DFT results

| Formula | Symmetry | Functional | Result |
|---|---|---|---|
| Cu2ZnGeTeS3 | Cm, no. 8 | HSE06 | cell volume V (16 atoms) 333.1 Å³ |
| La2Pd4AuZn3 | P-4m2, no. 115 | r2SCAN | cell volume V (Z = 1) 196.1 Å³; volume per atom 19.61 Å³ |
| Zn4TeSSe2 | Cm | PET-OMat-S (machine-learned potential) | cell volume V 773.0 Å³; number of formula units Z 4; volume per atom 24.15 Å³ |
| KTlCu2Cl4 | I222 | PBEsol | cell volume V (Z = 2) 411.4 Å³ |
| Os | P6_3/mmc, no. 194 | PBEsol | cell volume V 27.78 Å³; number of atoms in the cell 2 |
| NiSi2 | Fm-3m, no. 225 | HSE06 | cell volume V 156.1 Å³; number of atoms in the cell 12 |
| NaYPo2 | I4_1/amd, no. 141 | r²SCAN+rVV10 | cell volume V (Z = 4) 525.8 Å³; volume per atom 32.86 Å³ |
| Cd2SSe | R-3m, no. 166 | PET-MAD-S 1.6 (machine-learned potential) | cell volume V (hexagonal axes) 516.5 Å³; number of formula units Z 6 |